LDA predicts that Ni9AuSn2 (P4/mmm) has a density of states within about 0.4 eV of the Fermi level of 1.316 states/eV per atom.
HSE06 gives Zr6BI12 (R-3, #148) a density of states within about 0.4 eV of the Fermi level of 0.149 states/eV per atom.
r²SCAN predicts that FeZn13 (C2/m, #12) (ε_biax = +1.2% in the (001) plane) has a density of states within about 0.4 eV of the Fermi level of 0.270 states/eV per atom and a mean in-plane stress, positive in tension of 2.115 GPa.
r²SCAN predicts that MgNi2O4 (Cmcm, #63) (lattice parameters set to MgTi2O4 values) has a density of states within about 0.4 eV of the Fermi level of 0.271 states/eV per atom, a spin polarisation near the Fermi level of 86.87 % and a largest spin moment on one atom of 1.011 μB.
AM05 predicts that WAl12 (Im-3) has a density of states within about 0.4 eV of the Fermi level of 0.334 states/eV per atom.
LDA predicts that 4Hc-tantalum diselenide (ε_biax = +1% in the (0001) plane) has a density of states within about 0.4 eV of the Fermi level of 0.692 states/eV per atom.
PBEsol predicts that MnPd5Ga (P4/mmm, #123) has a density of states within about 0.4 eV of the Fermi level of 0.776 states/eV per atom, a spin polarisation near the Fermi level of 7.85 % and a largest spin moment on one atom of 3.847 μB.
PBEsol predicts that a neutral Sb vacancy (site 2 of 3) in Y2ZnSb4 (P-4m2) (28-atom cell) has a density of states within about 0.4 eV of the Fermi level of 0.339 states/eV per atom.
HSE06 predicts that Sb substituting for Mo in SrMoF6 (R-3) (1 in 4) has a density of states within about 0.4 eV of the Fermi level of 0.001 states/eV per atom, a net spin moment of the cell of 7 μB and a largest spin moment on one atom of 1.286 μB.
PBEsol+SOC predicts that SmAgPb (P63mc, #186) has a density of states within about 0.4 eV of the Fermi level of 2.685 states/eV per atom, a largest spin moment on one atom of 5.407 μB and a largest orbital moment on one atom, in size of 2.057 μB.
HISS+SOC predicts that the Sb_V^{0} defect in NbVGe2Sb2 (P4mm, #99) (24 atoms/cell) has a density of states within about 0.4 eV of the Fermi level of 0.285 states/eV per atom.
r²SCAN predicts that MnMoCo2 (P4/mmm, #123) (remark: doubtful) has a density of states within about 0.4 eV of the Fermi level of 0.708 states/eV per atom, a spin polarisation near the Fermi level of 1.43 %, a highest zone-centre vibration of the computed cell of 291.9 cm⁻¹ and a largest spin moment on one atom of 3.265 μB.